DFT results

[r²SCAN] orthorhombic AgAuSr [#62]: states at the Fermi level = 0.30 per eV per atom
[r²SCAN] BaGaSn [P63/mmc]: states at the Fermi level = 0.44 per eV per atom
[r²SCAN] hexagonal AuSb [#194]: states at the Fermi level = 0.42 per eV per atom
[r²SCAN] tetragonal Pt6RhZn [#123]: states at the Fermi level = 0.99 per eV per atom
[r²SCAN] Zr2WPt [P4/mmm]: states at the Fermi level = 0.61 per eV per atom
[r²SCAN] orthorhombic Cu3Mn2O4Se4Sr4 [#21]: states at the Fermi level = 0.066 per eV per atom
[r²SCAN] tetragonal La2MgPd3Si4 [#115]: states at the Fermi level = 0.35 per eV per atom
[r²SCAN] Ba4Zn3Ge [Pmm2]: states at the Fermi level = 0.71 per eV per atom
[r²SCAN] Rh4InGa3 [I4/mmm]: states at the Fermi level = 0.34 per eV per atom
[r²SCAN] tetragonal Ca2Pt7ScSi3 [#119]: states at the Fermi level = 0.24 per eV per atom
[r²SCAN] cubic FeIr [#221]: states at the Fermi level = 0.24 per eV per atom
[r²SCAN] tetragonal AlIr2LaZr [#119]: states at the Fermi level = 0.73 per eV per atom
[r²SCAN] tetragonal Hf2Ni2Sb [#127]: states at the Fermi level = 0.32 per eV per atom
[r²SCAN] orthorhombic Mo2W [#63]: states at the Fermi level = 0.48 per eV per atom
[r²SCAN] tetragonal MgRu2Si2 [#139]: states at the Fermi level = 0.19 per eV per atom
[r2SCAN+rVV10] tetragonal CCa2Mn2Si2 [#139]: states at the Fermi level = 0.33 per eV per atom